VPd5Cu4 (space group P4/mmm), (101) surface, 11.8 Å film / r2SCAN meta-GGA / vacuum work function: 4.54 eV
CaH4C4O6 (space group C2221) / r2SCAN meta-GGA / average Bader charge of Ca: 1.69 e / average Bader charge of H: 0.36 e / average Bader charge of C: 1.14 e / average Bader charge of O: -1.28 e
ZnAg$_3$Mg$_4$Sr$_2$ (space group P$\bar{4}$m2) / r2SCAN meta-GGA / interband contribution to ε$_2$ at 3 eV: 2.3 / interband contribution to ε$_2$ at 5 eV: 2.4
Ra2OI2 (space group Ibam) / r2SCAN+rVV10 / average volume of radium atoms by Bader partitioning: 32.8 Å³ / average volume of oxygen atoms by Bader partitioning: 17.0 Å³ / average volume of iodine atoms by Bader partitioning: 54.0 Å³
Ca8Au2Ga (space group Cm) / r2SCAN meta-GGA / average Bader charge of Ca: 1.16 e / average Bader charge of Au: -3.17 e / average Bader charge of Ga: -2.90 e
MoVSi$_3$Ge (space group Cm), +3% biaxial strain parallel to (100) / r2SCAN meta-GGA / lowest q = 0 optical phonon frequency ν$_{opt}$ (minus sign if imaginary): 162.8 1/cm
TiSn2O6 (space group P-31m) / vdW-DF3-opt1 / lowest q = 0 optical phonon frequency ν$_{opt}$ (minus sign if imaginary): 74.54 1/cm
K$_2$NaN$_3$H$_6$ (space group P4$_2$/m), (112) surface, outermost layer 2 H (out of NH$_4$), subsurface half a plane of K, NH$_2$ (out of NH$_4$) and N / r2SCAN meta-GGA / position of filled surface states above the valence band edge: 0.14 eV / half the trace of the surface stress tensor (tensile positive): 0.0 N/m
V2CoIr9 (space group P4/mmm) / r2SCAN meta-GGA / net spin moment: 0.00 μB per atom
Zr4AlN3 (space group Pm-3m) / DFT (PBEsol) / lowest q = 0 optical phonon frequency ν$_{opt}$ (minus sign if imaginary): 113.7 1/cm
cadmium monosulfide (space group P4$_2$/mnm) / DFT (PBEsol) / modulus of rigidity (Hill average): 12.32 GPa / E$_{Hill}$: 34.44 GPa / elastic stiffness c11: 61.12 GPa / elastic stiffness c12: 49.21 GPa / elastic stiffness c13: 49.93 GPa [observed: CdS (hexagonal, P63mc): shear modulus 15 GPa (293 K, polycrystal average from single-crystal data), Young's modulus 42 GPa (293 K, polycrystal average from single-crystal data)]
CoMg$_2$Sc$_6$ (space group Amm2) / r2SCAN meta-GGA / scandium 3d occupation number per atom: 1.9 / scandium 3d band centre (filled states only, Fermi level at zero): -1.05 eV / cobalt 3d occupation number per atom: 7.9 / cobalt 3d band centre (filled states only, Fermi level at zero): -1.94 eV
Nd<sub>3</sub>AlS<sub>6</sub> (space group Cmc2<sub>1</sub>) / r2SCAN+rVV10 / CBM effective mass: 0.78 m_0
La$_6$P$_3$SeS$_2$ (space group C2/m) / r2SCAN+rVV10 / bulk modulus: 80 GPa
Pt$_4$Ir$_5$ (space group I4/mmm) / r2SCAN meta-GGA / bulk modulus: 323 GPa
Mn$_3$CrP$_4$O$_{16}$ (space group P$\bar{1}$) / r2SCAN+U / atomic volume: 11.1 Å³ per atom
monoclinic gallium sesquioxide, Sn$_{\mathrm{Ga}}$-V$_{\mathrm{Ga}}$ pair / HSE06 hybrid DFT (remark: Sn_Ga–v_Ga can rearrange into a lower defect; shallow levels aren't counted) / lowest stable net charge: -2 e
AlGa$_3$As$_3$P (space group R3m) / PET-MAD-S 1.6 (machine-learned potential) / atomic volume: 22.2 Å³ per atom
MgV$_8$P$_{12}$O$_{48}$ (space group P1) / r2SCAN+U shifted to the HSE06 gap / refractive index n (λ → ∞): 2.04 / optical permittivity ε$_{opt}$: 4.17 / real refractive index (589 nm): 2.36 / Δn(λ → ∞): 0.073 / Δn at 589 nm: 0.216 / photon energy hν at the 1 per micron onset of direct absorption: 2.14 eV
RhCu2Au (space group P4/mmm) / r2SCAN meta-GGA / interband contribution to ε$_2$ at 3 eV: 11 / interband contribution to ε$_2$ at 5 eV: 5.5
ScH$_2$Cl (space group R$\bar{3}$m) / r2SCAN+rVV10 shifted to the HSE06 gap / refractive index n (λ → ∞): 2.86 / optical permittivity ε$_{opt}$: 8.16 / real refractive index (589 nm): 2.28 / Δn(λ → ∞): 0.848 / Δn at 589 nm: 0.108 / photon energy hν at the 1 per micron onset of direct absorption: 0.92 eV
InSbS (space group Cm), two-dimensional (2D) nanosheet, 1L / SevenNet-l3i5+D3(BJ) (machine-learned potential) / energy of cleavage: 0.69 J m⁻²
K2RuBr2F4 (space group C2/m) / HSE06 hybrid DFT / calculated bandgap: 1.84 eV
HgFr$_2$F$_2$Cl$_2$ (space group I4/mmm) / HSE06 hybrid DFT / calculated direct band gap: 4.744 eV
monoclinic tripotassium hexacyanoferrate (space group P2$_1$/c) / HSE06 hybrid DFT / calculated bandgap: 3.12 eV
Pd$_3$CaBa$_2$O$_6$ (space group Fmmm), V$_{\mathrm{Pd}}$ defect, Wyckoff position 16n (0.16, 0, 0.15) / r2SCAN with HSE06 band edges (remark: further charges may be stable) / ε(−/2−) − E$_v$: 0.74 eV / E$_c$ − ε(−/2−): 2.32 eV
MgBi$_2$O$_4$ (space group C2/m), Bi$_{\mathrm{Mg}}$ defect / HSE06 hybrid DFT / ε(3+/+) − E$_v$: 1.27 eV / E$_c$ − ε(3+/+): 1.95 eV
BaSe (space group Pm-3m), (211) surface, ending in half a plane of BaSe over BaSe, from the bulk band edges / HSE06 hybrid DFT / surface ionisation energy: 4.28 eV [observed: BaSe (cubic, Fm-3m): surface ionisation energy 4.7 eV (298 K, photoelectric threshold)]
I4/mmm In(110) on Cmcm TlI(111) / r2SCAN+rVV10 with HSE06 band edges (remark: this method failed a lab check: a barrier's change between two metals on one substrate) / hole barrier height: 1.39 eV
SnBe$_2$GeP$_4$ (space group I$\bar{4}$), Al$_{\mathrm{Sn}}$ defect / r2SCAN with HSE06 band edges / acceptor ionization energy (0/−): 0.04 eV / E$_c$ − ε(0/−): 1.59 eV
V$_{16}$Ni$_4$CdCu$_3$O$_{48}$ (space group C2) / HSE06 hybrid DFT (remark: the magnetic order is undecided) / maximum atomic magnetic moment μ$_{max}$: 1.72 Bohr magnetons / μ$_{0M}$: 0.13 T / energy of the lowest non-ferromagnetic order relative to the ferromagnetic state: 0.0 meV per magnetic atom
CaSnAs$_2$O$_8$ (space group C2/m), p-type transport / r2SCAN with spin–orbit coupling / peak relaxation-time-normalized power factor at room temperature: 14 ×10¹⁰ W/(m K² s) / peak relaxation-time-normalized power factor at 600 K: 22 ×10¹⁰ W/(m K² s) / peak relaxation-time-normalized power factor at 900 K: 25 ×10¹⁰ W/(m K² s)